Computed values

DFT (r2SCAN) predicts that GaF3 in R-3c has a conventional cell volume (hexagonal axes, Z = 6) of 276.7 Å³.